compound & symmetry & method & remark & result \\
\hline
hexagonal PbSb & P6_3/mmc, hexagonal & DFT-r2SCAN & - & total magnetic moment per formula unit 0.00 μB \\
tetragonal BFN & P4/mmm, tetragonal & DFT-r2SCAN & not the ground state & magnetic moment 4.75 μB per formula unit \\
orthorhombic ScAuGe & Pnma, orthorhombic & r2SCAN+D4 & - & total spin moment 0.00 μB per formula unit \\
orthorhombic SrCu2O3 & Cmmm, orthorhombic & DFT-r2SCAN & - & net moment per formula unit 0.00 μB \\
trigonal K3Sb2Cl9 & P321, trigonal & r2SCAN+rVV10 & - & net moment per formula unit 0.00 μB \\
orthorhombic TiHf2NbO8 & Cmm2, orthorhombic & DFT (LDA) & another spin order may be lower & total magnetic moment per formula unit 0.83 μB \\
rhombohedral polonium trioxide & R-3c, rhombohedral & DFT-r2SCAN & - & net magnetic moment 0.00 μB per formula unit \\
Co2CrSi Heusler alloy & - & DFT-PBEsol & - & total spin moment per formula unit 4.0 μB \\
trigonal W2V2Se3Te5 & P3m1, trigonal & rev-vdW-DF2 & another spin order may be lower & total magnetic moment 1.63 μB/formula unit \\
tetragonal CsGaSb4Si2S12 & P-42c, tetragonal & DFT-r2SCAN & - & total magnetic moment 0.00 μB per formula unit \\
orthorhombic CsZnPdF6 & Imma, orthorhombic & DFT-r2SCAN & - & magnetic moment 0.00 μB per formula unit \\
rhombohedral SrCoGe2 & R-3m, rhombohedral & DFT-r2SCAN & - & total spin moment 0.97 μB/formula unit \\